## CsK3Cl4 in R-3m
SevenNet-l3i5+D3(BJ) (machine-learned potential) results
conventional cell volume (hexagonal axes): 798.8 Å³
number of formula units Z: 3

## chalcostibite CuSbS2 in Pnma
r2SCAN+D4 results
unit cell volume: 329.0 Å³
number of atoms in the cell: 16
volume per atom: 20.56 Å³